Computed values

Within r2SCAN shifted to the HSE06 gap, PuBaO4 (space group #57) is found to have a refractive index at long wavelengths of 2.18, an electronic permittivity of 4.77, a refractive index at 589 nm of 2.35, a birefringence at long wavelengths of 0.118, a birefringence at 589 nm of 0.330 and an onset of direct absorption at 1 per μm of 2.52 eV.
H8O8P2 (space group #56) was studied in r2SCAN+rVV10 shifted to the HSE06 gap, where its refractive index at long wavelengths equals 1.55, its electronic permittivity equals 2.40, its refractive index at 589 nm equals 1.56, its birefringence at long wavelengths equals 0.019, its birefringence at 589 nm equals 0.018 and its Abbe number equals 68.
Within r2SCAN+U+rVV10 shifted to the HSE06 gap, RbInCrCl6 (space group C2) is found to have a refractive index at long wavelengths of 1.68, an electronic permittivity of 2.83, a refractive index at 589 nm of 1.71, a birefringence at long wavelengths of 0.040, a birefringence at 589 nm of 0.044 and a Abbe number of 37.
Within r2SCAN shifted to the HSE06 gap, monoclinic calcium gallate is found to have a refractive index at long wavelengths of 1.76, an electronic permittivity of 3.08, a refractive index at 589 nm of 1.78, a birefringence at long wavelengths of 0.041, a birefringence at 589 nm of 0.043 and a Abbe number of 43. Experiment gives CaGa2O4 (phase not stated) a refractive index of 1.778 (at 589 nm, greatest principal value).